Simulation summary

[HSE06] YbClF in P4/nmm: calculated Eg = 3.2 eV